Computed values

When IrFe3 (space group Immm) is calculated with r2SCAN + SOC, the magnetocrystalline anisotropy constant is 8.01 MJ/m³, the magnetocrystalline anisotropy energy is 0.85 meV per magnetic atom, the anisotropy field is 9.2 T, the magnetic hardness parameter κ is 1.45, the upper limit of the energy product is 948 kJ/m³ and the net spin magnetization is 2.18 T.

We ran r2SCAN+rVV10 on Pm-3m TmTl(111) on P63/mmc Nb2AlC(0001) and found that its work of interfacial separation is 3.11 J/m², its shortest distance across the interface is 3.03 Å and its work function difference (TmTl minus Nb2AlC) is -1.71 eV.

When SrGa5 (space group P6/mmm) is calculated with r2SCAN, the net magnetization is 0.00 μ_B/atom.

We ran r2SCAN+DMFT at 600 K with a fixed double counting on NiCaGeN (space group P4/nmm) (double counting: fixed, bands: r2scan, kelvin: 600) and found that its magnetic-ion PDOS normalized to the total DOS at the poorer DMFT gap edge (0 when the gap is absent or determined by a wide band) is 0.00 %.

When Ir4Ti4Zr5 (space group I4/m) is calculated with r2SCAN, the mean Bader basin volume V_Bader of Zr is 15.9 Å³, the mean Bader basin volume V_Bader of Ti is 11.5 Å³ and the mean Bader basin volume V_Bader of Ir is 29.7 Å³.

When AgMg(CO3)2 (space group P-1) is calculated with r2SCAN, the mean Bader basin volume V_Bader of Ag is 15.3 Å³, the mean Bader basin volume V_Bader of Mg is 4.7 Å³, the mean Bader basin volume V_Bader of C is 2.9 Å³ and the mean Bader basin volume V_Bader of O is 13.0 Å³.

We ran r2SCAN, intrinsic part, bands filled at 300 K on hexagonal molybdenum phosphide and found that its r2SCAN SHC is 265 ħ/e S/cm and its σ_SH (r2SCAN, spin ∥ spin current) is 89 ħ/e S/cm.

When neutral Ti on the Nb site in Co3NbTi2 (space group Imma) (relative to the pure elements, supercell of 24 atoms) is calculated with HSE06 (remark: doubtful: it includes the strain energy of another functional's geometry), the formation energy is -0.38 eV.

We ran r2SCAN on MnNbB4 (space group P6/mmm) and found that its smallest boron–boron separation d_min is 1.75 Å, its nearest-neighbour bond length d(Mn–B) is 2.32 Å and its nearest-neighbour bond length d(Nb–B) is 2.44 Å.

When wolframite-type MgMoO4 (space group P2/c) (temperature: 300, grain: 20) is calculated with PBEsol, the c-axis lattice thermal conductivity at 300 K (BTE, PBEsol) is 8.65 W/m·K.

When NiCo2Si3P6 (space group C2) ((010)-plane biaxial strain: +1.2%) is calculated with PBEsol+DMFT, the largest paramagnetic-state d-shell local moment at long times is 0.349 μ_B, the maximum instantaneous local moment of a d shell is 1.434 μ_B and the quasiparticle mass renormalization is 1.433.

When Bi2Co2NbSc (space group Pmn21) is calculated with r2SCAN, the scandium phonon band centre is 216 cm-1, the niobium phonon band centre is 179 cm-1, the cobalt phonon band centre is 210 cm-1 and the bismuth phonon band centre is 113 cm-1.

We ran r2SCAN+U on CaCrO5As (space group C2/c) (T = 600 K) and found that its lattice thermal conductivity is 2.6 W/m·K, its lattice thermal conductivity κ_l in the absence of isotopic disorder is 2.6 W/m·K, its lattice thermal conductivity κ_L for 100 nm grains is 2.3 W/m·K, its phonon thermal diffusivity is 0.82 mm²/s, its volumetric specific heat at constant volume is 3.17 MJ/(m³ K) and its anharmonic phonon linewidth as a percentage of phonon frequency (weighted by heat capacity) is 5.1.

We ran LDA on C16H4Cl4N4 (space group P-1) (pressure: 2 GPa) and found that its electron effective mass is 2.11 mₑ.

When LaRu2RhB2 (space group Cmmm) is calculated with r2SCAN, the average La Bader charge is 1.41 e, the average Ru Bader charge is -0.26 e, the average Rh Bader charge is -0.39 e and the average B Bader charge is -0.25 e.

When the (110) surface of Ga2PBi (space group I-42d) (6.2 Å thin film) is calculated with r2SCAN, the surface electron affinity (EA) is 4.60 eV.

We ran r2SCAN on FeLaF6 (space group Fm-3m) ((110)-plane biaxial strain: +0.8%) and found that its atomic volume is 19.6 Å3/atom.

When ZnS (space group P3m1) is calculated with r2SCAN, the electron Fröhlich coupling constant is 0.526, the electron polaron binding energy E_p is 22 meV, the electron effective mass including polaronic renormalisation is 0.21 mₑ and the mean polar LO phonon energy is 42 meV.

When K2TeS4 (space group C2/m) is calculated with HSE06, the theoretical band gap is 2.41 eV.

When Ga8Pt2Ni3 (space group Cmmm) is calculated with r2SCAN, the imaginary part of the interband dielectric function at 0.5 eV is 104, the imaginary part of the interband dielectric function at 0.75 eV is 59, the imaginary part of the interband dielectric function at 1 eV is 34, the imaginary part of the interband dielectric function at 1.25 eV is 20, the imaginary part of the interband dielectric function at 1.5 eV is 16 and the imaginary part of the interband dielectric function at 2 eV is 11.

We ran r2SCAN+rVV10 on NpOCl4 (space group I4/m) and found that its phonon free energy F_ph(50 K) is 34 meV/atom, its phonon free energy F_ph(100 K) is 28 meV/atom, its phonon free energy F_ph(200 K) is 6 meV/atom, its phonon free energy F_ph(298 K) is -26 meV/atom, its phonon free energy F_ph(600 K) is -166 meV/atom and its phonon free energy F_ph(1000 K) is -411 meV/atom.

When Co2NiSe6 (space group C2/m) is calculated with r2SCAN+rVV10, the real permittivity ε′ at 633 nm is 2.1 and the ε″(633 nm) is 17.

We ran r2SCAN+rVV10 shifted to the HSE06 gap on C5H3Ag2N2O5V (space group P-1) and found that its n(589 nm) at 19° from the a axis is 1.90, its refractive index at 13° from [001] at a wavelength of 589 nm is 2.17 and its refractive index at 589 nm in a direction 17° from the b axis is 2.27.

When V on Ca's site in CaF2 (space group Fm-3m) is calculated with DD-RSH-CAM, the luminescence band width at 300 K for capture of a hole by the defect with charge 0 is 0.92 eV.